A neutral Ga-on-In antisite (site 1 of 2) in In2Ga5Sb7 (P1) (28-atom cell) was studied in DFT-r2SCAN, where its mean outward displacement of first-shell atoms from the defect site equals -0.132 Å and its maximum change in position of a host atom equals 0.140 Å.

Within DFT-r2SCAN, a neutral vacancy on the indium sublattice (V_In) (9-fold site) in Ca3In4Ge2 (P31m) (27-atom supercell) is found to have a mean outward displacement of first-shell atoms from the defect site of -0.197 Å and a maximum change in position of a host atom of 0.247 Å.